Calculated properties

## tribasic sodium phosphate (space group I-42d, No. 122)
DFT-r2SCAN results
unit-cell volume: 375.4 Å³
number of atoms in the cell: 32

## La4Ir3Cu (space group Pmm2, No. 25)
DFT-r2SCAN results
unit-cell volume (8 atoms): 193.8 Å³

## Li3SbS3 (space group R3c)
DFT-PBEsol results
unit-cell volume (hexagonal axes): 801.5 Å³
number of atoms in the cell: 42

## KGeSb (space group P3m1, No. 156)
PET-MAD-S 1.6+D3(BJ) (machine-learned potential) results
unit-cell volume: 92.97 Å³
number of formula units Z: 1

## BaCd2P2 (space group Pnma)
DFT-r2SCAN results
unit-cell volume: 506.8 Å³
number of atoms in the cell: 20

## Fe13Ga3 (space group Amm2, No. 38)
DFT-r2SCAN results
unit-cell volume: 387.5 Å³
number of atoms in the cell: 32

## Hg4Se2STe (space group Pm)
mBEEF results
unit-cell volume: 240.5 Å³
number of formula units Z: 1
volume per atom: 30.06 Å³

## Sc2S2Se (space group Immm, No. 71)
MACE-MPA-0 (machine-learned potential) results
unit-cell volume (10 atoms): 228.7 Å³
volume per atom: 22.87 Å³

## CaAu6 (space group C2/c, No. 15)
DFT-r2SCAN results
unit-cell volume: 544.9 Å³
number of atoms in the cell: 28

## Mn2AgZn (space group P4/mmm, No. 123)
SevenNet-0 (machine-learned potential) results
remark: doubtful: it relaxed to a cell whose proportions differ from the given one's by over 8%
unit-cell volume: 60.44 Å³
number of atoms in the cell: 4

## CuPt-ordered GaP0.5As0.5
DFT-PBE results
unit-cell volume (hexagonal axes, 12 atoms): 272.1 Å³
volume per atom: 22.68 Å³

## Cd3Zn4S6Se (space group R3m)
PET-MAD-S 1.6 (machine-learned potential) results
unit-cell volume (hexagonal axes): 941.8 Å³
number of atoms in the cell: 42

## Ba5SnTa36O96 (space group C2, No. 5)
DFT-r2SCAN results
unit-cell volume: 3627 Å³
number of atoms in the cell: 276
volume per atom: 13.14 Å³

## CrFeTe2 (space group P-3m1, No. 164)
DFT-PBEsol results
unit-cell volume: 74.07 Å³
number of atoms in the cell: 4

## ordered Cs0.25K0.75Se (space group C2, No. 5)
r2SCAN+rVV10 results
unit-cell volume (16 atoms): 569.4 Å³

## SrSn2Te3 (space group Immm)
DFT-r2SCAN results
unit-cell volume (12 atoms): 413.4 Å³
volume per atom: 34.45 Å³

## AlB2AsPSb (space group Cm, No. 8)
PET-OMat-S (machine-learned potential) results
unit-cell volume: 427.5 Å³
number of formula units Z: 4
volume per atom: 17.81 Å³

## zirconium mononitride (space group P63/mmc, No. 194)
PET-OMat-S (machine-learned potential) results
unit-cell volume (Z = 2): 50.55 Å³

## Si2TeS3 (space group P21, No. 4)
r2SCAN+rVV10 results
unit-cell volume: 318.6 Å³
number of formula units Z: 2

## Cu3AsSeS3 (space group Cm, No. 8)
DFT-r2SCAN results
unit-cell volume: 302.4 Å³
number of atoms in the cell: 16

## Sn2PbS2I2 (space group C2/m, No. 12)
HISS results
unit-cell volume (Z = 2): 500.8 Å³

## FeNi5 (space group Cmmm, No. 65)
DFT-PBEsol results
unit-cell volume (12 atoms): 126.1 Å³

## rock salt zinc(II) oxide
revPBE results
unit-cell volume (Z = 4): 82.83 Å³
volume per atom: 10.35 Å³

## C10H6As4O4 (space group Fmmm)
rVV10 results
unit-cell volume (Z = 4): 1432 Å³

## yttrium orthoscandate (space group R3c, No. 161)
DFT-PBEsol results
unit-cell volume (hexagonal axes): 378.7 Å³
number of atoms in the cell: 30
volume per atom: 12.62 Å³

## Ta3TiRu4Ni4Pt4 (space group Immm, No. 71)
DFT-r2SCAN results
unit-cell volume: 446.6 Å³
number of atoms in the cell: 32

## MnFeAl2F10 (space group C2/m, No. 12)
r2SCAN+rVV10 results
unit-cell volume (Z = 2): 331.0 Å³

## HfRhIn5 (space group P4/mmm, No. 123)
MACE-MPA-0 (machine-learned potential) results
unit-cell volume: 154.7 Å³
number of atoms in the cell: 7

## In3Ga2AlP6 (space group C222, No. 21)
GFN1-xTB (tight binding) results
unit-cell volume (Z = 2): 573.5 Å³

## Li2FeO3 (space group Cmc21, No. 36)
DFT-r2SCAN results
unit-cell volume (Z = 4): 250.3 Å³

## HfNbCoSi2 (space group C2/m)
MACE-MPA-0 (machine-learned potential) results
unit-cell volume (Z = 4): 297.4 Å³

## Na2InAlTe4 (space group I-42m)
r2SCAN+rVV10 results
unit-cell volume (16 atoms): 477.0 Å³
volume per atom: 29.81 Å³